Crystal	Space group	Theory	Result
Ba2F2ClBr	P4mm	DFT-r2SCAN	lowest zone-centre optic mode frequency (negative when imaginary) 76.90 cm-1; κl,avg (300 K) 1.931 W/m·K; lattice thermal conductivity κ⊥ (normal to c) at 300 K 2.223 W/m·K; c-axis lattice thermal conductivity at 300 K 1.346 W/m·K; direction-averaged lattice contribution to the thermal conductivity at 300 K with every element isotopically pure 1.938 W/m·K
TiPt2	Immm	DFT-r2SCAN	lowest zone-centre optic mode frequency (negative when imaginary) 87.92 cm-1